With r²SCAN, we obtain for Ni3Cu3InSn [Pmm2] a unit cell volume of 119.7 Å³ and a number of atoms in the cell of 8. Calculations on Pd5Sn [C2/m] with r²SCAN yield a cell volume V (Z = 2) of 187.3 Å³. With PBE, we obtain for Rb2NaBiCl6 [P4/mmm, tetragonal] a volume of the unit cell (10 atoms) of 341.2 Å³. With MACE-MPA-0+D3(BJ) (machine-learned potential), we obtain for elpasolite Cs2LiLaBr6 a unit cell volume of 1412 Å³ and a number of formula units Z of 4. Calculations on RhSi2 [Fm-3m] with PBEsol yield a unit cell volume (Z = 4) of 179.0 Å³. With PET-OMat-S (machine-learned potential), we obtain for PdCoIn4 [P4/mmm, tetragonal] a cell volume V of 127.4 Å³ and a number of atoms in the cell of 6. With PBE, we obtain for YPt2 [Fd-3m, cubic] a unit cell volume of 455.8 Å³ and a number of formula units Z of 8. With SOGGA, we obtain for HgZn3S2Se2 [Pm, monoclinic] a conventional cell volume of 176.0 Å³ and a number of formula units Z of 1.